Simulation summary

Compound  Symmetry  Method  Remark  Total magnetic moment [μB per formula unit]
Sr₃FeV₂O₉ (strontium iron vanadium oxide)  P3̄m1  PBE+U  another spin order may be lower  4.00
HfRu₃C (hafnium ruthenium carbide)  Pm3̄m  r2SCAN  -  0.00
Hf₃Co₂Si₃ (hafnium cobalt silicide)  Cmcm  r2SCAN  the magnetic order is undecided  1.30
Fe₇Pt intermetallic  Cmmm  PBE  another spin order may be lower  17.36